Li5CrBr2Cl6 [Cmmm]; r2SCAN+U; mean electron mass: 9.80 electron masses
AgClF2 [P-1, No. 2]; r2SCAN+rVV10; mean electron mass: 3.90 electron masses
C2InLiN4 [Pbcn, No. 60]; r2SCAN; mean electron mass: 1.20 electron masses
Br6Cs2PbZn [Fm-3m, No. 225]; r2SCAN+rVV10; mean electron mass: 0.28 electron masses
Pb3S2Se [P4/mmm, No. 123]; PBEsol; mean electron mass: 0.14 electron masses
C6H8FeKN3O10 [P2/c, No. 13]; r2SCAN+U+rVV10; mean electron mass: 2.90 electron masses
HfS6V3 [R-3, No. 148]; LDA; mean electron mass: 1.48 electron masses
AuBF5 [P4/n, No. 85]; r2SCAN; mean electron mass: 2.60 electron masses
ordered CdSe0.125Te0.875 [Pmm2, No. 25]; PBEsol; mean electron mass: 0.05 electron masses
La2ICl5 [Pm]; r2SCAN+rVV10; mean electron mass: 37.00 electron masses
ordered Cd0.2Zn0.8S0.2Se0.8 [I-4m2, No. 119]; PBEsol; mean electron mass: 0.10 electron masses
BeMg3S4 [P-43m, No. 215]; PBEsol; mean electron mass: 0.27 electron masses
AgPuS2 [P21/m, No. 11]; r2SCAN; mean electron mass: 8.30 electron masses
AgHoSe2 [P212121, No. 19]; r2SCAN; mean electron mass: 0.88 electron masses
C18H30N4S2 [P-1, No. 2]; r2SCAN+rVV10; mean electron mass: 2.20 electron masses
Cl6H4NW [C2/c, No. 15]; r2SCAN+U+rVV10; mean electron mass: 4.00 electron masses